Computed values

r2SCAN meta-GGA gives Mn₄GaAl₃ [Pmmm] a bulk modulus of 98 GPa.
r2SCAN meta-GGA predicts that EuTaO₄ [P2/c] has a bulk modulus of 152 GPa.
SevenNet-0 (machine-learned potential) gives Hf₂InN [P6₃/mmc] a bulk modulus of 149 GPa.
As measured, Ti3SiC2 (P63/mmc) has a bulk modulus of 185.6 GPa (polycrystal, 298 K, resonant ultrasound spectroscopy). HSEsol gives alpha-Ti₃SiC₂ a bulk modulus of 214 GPa.